First-principles data

| Compound | Symmetry | experiment | Method | Result |
|---|---|---|---|---|
| C2HfTa3 | #164 | - | DFT (r2SCAN) | shear modulus 137 GPa; Young's modulus 344 GPa |
| SrCu5P2 | R-3m | - | DFT (r2SCAN) | shear modulus 19 GPa; Young's modulus 54 GPa |
| Ni2O24P6Ti3V | #1 | - | r2SCAN+U | shear modulus 55.7 GPa; Young's modulus 148 GPa; Poisson ratio 0.33; density 3.38 g/cm³; hydrostatic bulk modulus 143 GPa; universal anisotropy index 0.33 |
| HfIrMnRu | #216 | - | DFT (r2SCAN) | shear modulus 88.0 GPa; Young's modulus 231 GPa; Poisson ratio 0.32; density 14.1 g/cm³; hydrostatic bulk modulus 209 GPa; universal anisotropy index 0.10 |
| Bi2Cs3Se6Y | #12 | - | r2SCAN+rVV10 | shear modulus 21 GPa; Young's modulus 54 GPa |
| GePtSi | #14 | - | DFT (r2SCAN) | shear modulus 34.3 GPa; Young's modulus 94.9 GPa; Poisson ratio 0.38; density 9.28 g/cm³; hydrostatic bulk modulus 131 GPa; universal anisotropy index 2.2 |
| Ba2O6 | #12 | - | DFT (r2SCAN) | shear modulus 17 GPa; Young's modulus 47 GPa |
| CdS3Zn2 | #9 | - | DFT (r2SCAN) | shear modulus 27.8 GPa; Young's modulus 73.9 GPa; Poisson ratio 0.33; density 4.40 g/cm³; hydrostatic bulk modulus 71.7 GPa; universal anisotropy index 0.99 |
| Au3Ba4Pd | #25 | - | DFT (r2SCAN) | shear modulus 14.1 GPa; Young's modulus 37.1 GPa; Poisson ratio 0.31; density 7.85 g/cm³; hydrostatic bulk modulus 33.2 GPa; universal anisotropy index 0.27 |
| As3Sc10Te3 | #189 | - | DFT (PBEsol) | shear modulus 48 GPa; Young's modulus 122 GPa |
| CaAu2Al2 | P4/nmm | - | DFT (r2SCAN) | shear modulus 29.4 GPa; Young's modulus 79.5 GPa; Poisson ratio 0.35; density 8.05 g/cm³; hydrostatic bulk modulus 88.9 GPa; universal anisotropy index 0.22 |
| AlCe3MgS7 | #173 | - | DFT (r2SCAN) | shear modulus 31.9 GPa; Young's modulus 80.8 GPa; Poisson ratio 0.27; density 4.25 g/cm³; hydrostatic bulk modulus 56.5 GPa; universal anisotropy index 0.61 |
| SiTa3Te6 | #62 | - | r2SCAN+rVV10 | shear modulus 27 GPa; Young's modulus 66 GPa |
| Ti5MnRu6 | Immm | - | DFT (r2SCAN) | shear modulus 110 GPa; Young's modulus 282 GPa; Poisson ratio 0.29; density 8.72 g/cm³; hydrostatic bulk modulus 223 GPa; universal anisotropy index 0.15 |
| BBe2LiO4 | #31 | - | DFT (r2SCAN) | shear modulus 141 GPa; Young's modulus 342 GPa |
| C2Sc3 | #167 | - | DFT (r2SCAN) | shear modulus 65.2 GPa; Young's modulus 168 GPa; Poisson ratio 0.29; density 3.46 g/cm³; hydrostatic bulk modulus 131 GPa; universal anisotropy index 0.07 |
| Mg3N6TiZr2 | #12 | - | DFT (r2SCAN) | shear modulus 142 GPa; Young's modulus 343 GPa; Poisson ratio 0.21; density 4.90 g/cm³; hydrostatic bulk modulus 194 GPa; universal anisotropy index 0.55 |
| N5Ti6 | #12 | - | DFT (r2SCAN) | shear modulus 161 GPa; Young's modulus 397 GPa |
| BO4V | #14 | - | DFT (r2SCAN) | shear modulus 16 GPa; Young's modulus 28 GPa |
| AcGaO3 | Pm-3m | - | DFT (r2SCAN) | shear modulus 113 GPa; Young's modulus 283 GPa |
| Bi3FeMo2O12 | C2/c | Bi3FeMo2O12 (phase not stated): density = 7.16 g/cm³ (monoclinic, Fe and Mo ordered, powder X-ray diffraction) | r2SCAN+U | shear modulus 38.1 GPa; Young's modulus 99.0 GPa; Poisson ratio 0.30; density 7.11 g/cm³; hydrostatic bulk modulus 80.1 GPa; universal anisotropy index 0.55 |
| Mn9Nb2Sc | #12 | - | DFT (r2SCAN) | shear modulus 75.7 GPa; Young's modulus 173 GPa; Poisson ratio 0.14; density 6.65 g/cm³; hydrostatic bulk modulus 79.6 GPa; universal anisotropy index 0.15 |
| Y3Rh2Si3 | Cmcm | - | DFT (r2SCAN) | shear modulus 68.8 GPa; Young's modulus 172 GPa; Poisson ratio 0.25; density 6.04 g/cm³; hydrostatic bulk modulus 115 GPa; universal anisotropy index 0.14 |
| S3Sc2 | #62 | - | DFT (r2SCAN) | shear modulus 49 GPa; Young's modulus 124 GPa |